Computed values

Nb7Rh (R-3m) by DFT-r2SCAN => volume of the unit cell (hexagonal axes) 834.2 Å³, number of atoms in the cell 48
ilmenite SnZnO3 by MACE-MPA-0 (machine-learned potential) => cell volume V (hexagonal axes, Z = 6) 356.7 Å³, volume per atom 11.89 Å³
Ruddlesden-Popper Sr2TiO4 (I4/mmm) by PET-OMat-S+D3(BJ) (machine-learned potential) => unit cell volume 190.9 Å³, number of formula units Z 2, volume per atom 13.63 Å³
Ni4CaSrAs4 (C2/m) by MACE-MPA-0 (machine-learned potential) => unit cell volume (20 atoms) 344.9 Å³
LaVO4 (P21/c) by rVV10 => volume of the unit cell 341.5 Å³, number of atoms in the cell 24
SrI2 (Pnma) by r2SCAN+rVV10 => unit cell volume 551.2 Å³, number of atoms in the cell 12, volume per atom 45.93 Å³
magnesite (MgCO3) (R-3c) by PBE+D3 => volume of the conventional unit cell (hexagonal axes, 30 atoms) 285.2 Å³
AlZnTi6 (Pm-3) by SevenNet-0 (machine-learned potential) => unit cell volume 130.9 Å³, number of formula units Z 1, volume per atom 16.37 Å³
AuSbSe (C2/m) by DFT-r2SCAN => cell volume V (12 atoms) 310.8 Å³, volume per atom 25.90 Å³
NaRbTe (P4/nmm) by DFT-r2SCAN => conventional cell volume 225.0 Å³, number of atoms in the cell 6
Ba4SbTe2Cl (I4/mmm) by DFT (LDA) => volume of the conventional unit cell (16 atoms) 624.1 Å³
AgCuI2 (P3m1) by DFT-PBEsol => unit cell volume 118.2 Å³, number of formula units Z 1